Simulation summary

PBEsol+Gutzwiller predicts that technetium (P-3m1) has a mass enhancement by the Gutzwiller approximation of 1.07, an electronic heat capacity coefficient γ by the Gutzwiller approximation, per formula unit of 2.7 mJ/(mol K²) and a root-mean-square local moment along one axis by the Gutzwiller approximation, on the most magnetic site of 1.70 μB. When Tc (P63/mmc) is measured, the Sommerfeld coefficient is 4.84 mJ/(mol K²).